Calculated properties

According to SCAN, C1 Li1 Sc1 (F-43m, no. 216) has a unit cell volume of 149.2 Å³, a number of atoms in the cell of 12 and a volume per atom of 12.43 Å³.

According to r2SCAN-L, O3 Sn1 Sr1 (R-3c, no. 167) has a conventional cell volume (hexagonal axes) of 402.6 Å³ and a number of atoms in the cell of 30.

According to GFN1-xTB (tight binding), Al1 As2 B5 N4 (R3, no. 146) has a unit cell volume (hexagonal axes) of 341.3 Å³, a number of atoms in the cell of 36 and a volume per atom of 9.480 Å³.

According to r2SCAN+U, As2 Mn3 O8 (R-3m, no. 166) has a unit cell volume (hexagonal axes, Z = 3) of 459.8 Å³ and a volume per atom of 11.79 Å³.